- Ca2 Ge4 Pd3 Pt1 (P4̄m2): DFT-r2SCAN unscreened plasma energy of free electrons 5.15 eV, least unscreened plasma energy over polarisations 3.16 eV, lowest plasmon 14.22 eV, plasmonic quality −ε1/ε2 at 633 nm 1.0, sunlight absorbed by an opaque piece 31 %, daylight through a 10 nm film 42 %
- Bi1 Sc1 Te1 Y1 (R3m): r²SCAN+rVV10 unscreened plasma energy of free electrons 2.18 eV, least unscreened plasma energy over polarisations 1.67 eV, lowest plasmon 15.28 eV, interband onset 0.40 eV, sunlight absorbed by an opaque piece 61 %, daylight through a 10 nm film 40 %
- Al3 Ta1 Ti4 (P4/mmm): DFT-r2SCAN unscreened plasma energy of free electrons 2.52 eV, least unscreened plasma energy over polarisations 1.74 eV, lowest plasmon 17.08 eV, sunlight absorbed by an opaque piece 40 %, daylight through a 10 nm film 20 %, width of hyperbolic range 0.00 eV
- Au6 Hf2 Zr1 (C2/m): DFT-r2SCAN unscreened plasma energy of free electrons 3.25 eV, least unscreened plasma energy over polarisations 2.91 eV, lowest plasmon 12.09 eV, sunlight absorbed by an opaque piece 48 %, daylight through a 10 nm film 26 %, width of hyperbolic range 0.00 eV
- Al1 Au2 Ti1 (Fm3̄m): DFT-r2SCAN unscreened plasma energy of free electrons 4.61 eV, lowest plasmon 11.70 eV, sunlight absorbed by an opaque piece 48 %, daylight through a 10 nm film 32 %, mean interband ε2 from 800 to 2500 nm 25
- Ga1 Rh6 Zn5 (Cmmm): DFT-r2SCAN unscreened plasma energy of free electrons 6.69 eV, least unscreened plasma energy over polarisations 6.59 eV, lowest plasmon 15.94 eV, sunlight absorbed by an opaque piece 37 %, daylight through a 10 nm film 30 %, width of hyperbolic range 0.00 eV
- Sb6 Sc5 Zr1 (C2/m): r²SCAN+rVV10 unscreened plasma energy of free electrons 3.28 eV, least unscreened plasma energy over polarisations 3.21 eV, lowest plasmon 15.88 eV, sunlight absorbed by an opaque piece 56 %, daylight through a 10 nm film 28 %, width of hyperbolic range 0.00 eV
- Co1 Ga1 Ru1 Si1 (F4̄3m): DFT-r2SCAN unscreened plasma energy of free electrons 4.56 eV, lowest plasmon 20.95 eV, sunlight absorbed by an opaque piece 47 %, daylight through a 10 nm film 27 %, mean interband ε2 from 800 to 2500 nm 25
- Fe2 Ta1 Zr1 (P4/mmm): DFT-r2SCAN unscreened plasma energy of free electrons 3.96 eV, lowest plasmon 19.73 eV, sunlight absorbed by an opaque piece 42 %, daylight through a 10 nm film 19 %, mean interband ε2 from 800 to 2500 nm 35
- Au1 Ru1 Y2 (P4/mmm): DFT-r2SCAN unscreened plasma energy of free electrons 5.28 eV, least unscreened plasma energy over polarisations 4.69 eV, lowest plasmon 11.74 eV, plasmonic quality −ε1/ε2 at 633 nm 0.10, sunlight absorbed by an opaque piece 41 %, daylight through a 10 nm film 30 %
- Au1 Cu6 Zn1 (P6̄m2): DFT-r2SCAN unscreened plasma energy of free electrons 7.70 eV, least unscreened plasma energy over polarisations 7.52 eV, plasmonic quality −ε1/ε2 at 633 nm 1.3, sunlight absorbed by an opaque piece 22 %, daylight through a 10 nm film 32 %, width of hyperbolic range 0.00 eV
- As1 Ca2 Pd2 (Immm): DFT-r2SCAN unscreened plasma energy of free electrons 3.67 eV, least unscreened plasma energy over polarisations 0.40 eV, lowest plasmon 11.22 eV, interband onset 0.32 eV, sunlight absorbed by an opaque piece 51 %, daylight through a 10 nm film 26 %
- Hg2 I2 Sn1 (Cmmm): r²SCAN+rVV10 unscreened plasma energy of free electrons 1.66 eV, least unscreened plasma energy over polarisations 0.58 eV, lowest plasmon 7.74 eV, sunlight absorbed by an opaque piece 56 %, width of hyperbolic range 1.28 eV
- Ga1 Ni1 Y2 (P4/mmm): DFT-r2SCAN unscreened plasma energy of free electrons 3.47 eV, least unscreened plasma energy over polarisations 2.49 eV, lowest plasmon 13.07 eV, sunlight absorbed by an opaque piece 45 %, daylight through a 10 nm film 28 %, width of hyperbolic range 0.00 eV
- Mn1 Ru1 Zn2 (I4/mmm): DFT-r2SCAN unscreened plasma energy of free electrons 5.37 eV, least unscreened plasma energy over polarisations 5.14 eV, lowest plasmon 15.94 eV, sunlight absorbed by an opaque piece 43 %, daylight through a 10 nm film 18 %, width of hyperbolic range 0.00 eV
- Ru1 Sc1 Sn1 (I4/mmm): DFT-r2SCAN unscreened plasma energy of free electrons 3.18 eV, least unscreened plasma energy over polarisations 1.60 eV, lowest plasmon 14.26 eV, sunlight absorbed by an opaque piece 50 %, daylight through a 10 nm film 17 %, width of hyperbolic range 0.01 eV
- TiWB3 (Cmcm): DFT-r2SCAN unscreened plasma energy of free electrons 4.92 eV, least unscreened plasma energy over polarisations 4.68 eV, plasmonic quality −ε1/ε2 at 633 nm 0.01, sunlight absorbed by an opaque piece 39 %, daylight through a 10 nm film 21 %, width of hyperbolic range 0.00 eV
- Au6 Ga2 Zn1 (C2/m): DFT-r2SCAN unscreened plasma energy of free electrons 6.48 eV, least unscreened plasma energy over polarisations 5.82 eV, plasmonic quality −ε1/ε2 at 633 nm 1.4, sunlight absorbed by an opaque piece 22 %, daylight through a 10 nm film 26 %, width of hyperbolic range 0.00 eV
- NiIr (P4/mmm): DFT-r2SCAN unscreened plasma energy of free electrons 6.08 eV, least unscreened plasma energy over polarisations 4.85 eV, lowest plasmon 23.50 eV, plasmonic quality −ε1/ε2 at 633 nm 0.94, sunlight absorbed by an opaque piece 21 %, daylight through a 10 nm film 13 %
- Bi2 Ge1 La7 N2 (I4/mmm): r²SCAN+rVV10 unscreened plasma energy of free electrons 3.17 eV, least unscreened plasma energy over polarisations 1.59 eV, lowest plasmon 11.30 eV, sunlight absorbed by an opaque piece 55 %, daylight through a 10 nm film 38 %, width of hyperbolic range 0.00 eV
- TiWB (Cmcm): DFT-r2SCAN unscreened plasma energy of free electrons 4.71 eV, least unscreened plasma energy over polarisations 3.02 eV, lowest plasmon 23.33 eV, sunlight absorbed by an opaque piece 44 %, daylight through a 10 nm film 20 %, width of hyperbolic range 0.00 eV
- Bi2 Ga1 In9 (P4/mmm): DFT-r2SCAN unscreened plasma energy of free electrons 6.77 eV, least unscreened plasma energy over polarisations 6.53 eV, lowest plasmon 11.24 eV, plasmonic quality −ε1/ε2 at 633 nm 1.5, sunlight absorbed by an opaque piece 14 %, daylight through a 10 nm film 13 %
- Ga2 N1 Ni6 (P4/mmm): DFT-r2SCAN unscreened plasma energy of free electrons 2.88 eV, least unscreened plasma energy over polarisations 2.37 eV, lowest plasmon 16.50 eV, plasmonic quality −ε1/ε2 at 633 nm 0.06, sunlight absorbed by an opaque piece 44 %, daylight through a 10 nm film 31 %
- Cu4 Sn4 Sr3 (Immm): DFT-r2SCAN unscreened plasma energy of free electrons 3.91 eV, least unscreened plasma energy over polarisations 3.14 eV, lowest plasmon 12.05 eV, plasmonic quality −ε1/ε2 at 633 nm 0.08, sunlight absorbed by an opaque piece 47 %, daylight through a 10 nm film 40 %